Calculated properties

Task: estimate the r2SCAN result for ThCr2Si2-type LaNi2As2.
Answer: root-mean-square Fermi velocity 4.94 10⁵ m/s

Q: What does r2SCAN give for NbCoSi in Pnma?
A: The root-mean-square Fermi velocity is 2.26 10⁵ m/s.